With HSE06 + spin-orbit coupling, we obtain for p-type transport in YP5 (P2_1/m) a Seebeck coefficient at 600 K (doping 1e+18 per cm³) of 553 μV/K, a Seebeck coefficient at 600 K (doping 1e+19 per cm³) of 364 μV/K, a Seebeck coefficient at 600 K (doping 1e+20 per cm³) of 188 μV/K and a Seebeck coefficient at 600 K (doping 1e+21 per cm³) of 88 μV/K.
With r2SCAN with HSE06 band edges, we obtain for a titanium antisite on the strontium site (Ti_Sr) in Sr2TiO(PO4)2 (Cc) (position 4a, x/a = 0, y/b = 0.38, z/c = 0.5) (remark: further charges may be stable) an emission width at 300 K (hole capture at charge +1) of 0.73 eV.